First-principles data

Q: What does r2SCAN give for orthorhombic Y(CO3)(OH)?
A: The net moment per formula unit is 0.00 μB.

Task: estimate the r2SCAN+U result for CuPtSbO6 [C2/c].
Answer: magnetic moment per formula unit 0.00 μB

Task: estimate the r2SCAN result for KPt4Si4 [I422].
Answer: total spin moment per formula unit 0.00 μB

Q: What does r2SCAN give for Mn6FeZnN2 [P4/mmm] (remark: the magnetic order is undecided)?
A: The magnetic moment per formula unit is 0.00 μB.

Task: estimate the PBEsol+SOC result for NaTmSe2 [R-3m] (remark: another spin order may be lower).
Answer: total magnetic moment per formula unit 1.63 μB

Q: What does PW91 give for MnFePt2 [Pmmm] (remark: not the ground state)?
A: The total magnetic moment per formula unit is 7.73 μB.

Task: estimate the r2SCAN result for LiThNH2 [P4/mmm].
Answer: total magnetic moment per formula unit 0.00 μB

Q: What does HSE06+D3(BJ) give for NbV3S8 [Imm2] (remark: another spin order may be lower)?
A: The total spin moment is 4.00 μB/formula unit.

Task: estimate the PBE result for Cs3ScCl6 [Fm-3m].
Answer: magnetic moment 0.00 μB per formula unit

Q: What does r2SCAN give for Co2NiPd [P4/mmm]?
A: The net moment is 5.01 μB/formula unit.

Q: What does BEEF-vdW give for Ba2Ca2MnCoN4 [Cm] (remark: another spin order may be lower)?
A: The net magnetic moment is 3.55 μB per formula unit.

Task: estimate the r2SCAN result for LuMn6GaSn5 [P-6m2].
Answer: magnetic moment 0.00 μB per formula unit

Task: estimate the PBE result for Heusler YCu2In.
Answer: magnetic moment 0.00 μB/formula unit

Task: estimate the vdW-DF-cx result for AlB2-type CrB2 (remark: in its own antiferromagnetic order).
Answer: magnetic moment 0.00 μB per formula unit

Q: What does r2SCAN+rVV10 give for Ho2MgSn2 [P4/mbm] (remark: 4f moments left out)?
A: The net magnetic moment is 0.00 μB per formula unit.

Task: estimate the r2SCAN+rVV10 result for NaSi2N3 [Cmc21].
Answer: magnetic moment per formula unit 0.00 μB